DFT results

Sc2MnCo5B2 (P4/mbm) by r2SCAN => conventional cell volume (Z = 2) 224.4 Å³, volume per atom 11.22 Å³
Au4BaSb2 (#166) by PET-MAD-S 1.6 (machine-learned potential) => conventional cell volume (hexagonal axes) 522.4 Å³, number of formula units Z 3
MoTa2N3 (#190) by r²SCAN+SOC => conventional cell volume 134.4 Å³, number of formula units Z 2
Rh2Y (#227) by r²SCAN0 => conventional cell volume (Z = 8) 412.8 Å³